Calculated properties

GGA-PBEsol predicts that Mg2FeCu3 (space group R-3m) (remark: not the ground state) has a unit cell volume (hexagonal axes, Z = 3) of 252.5 Å³.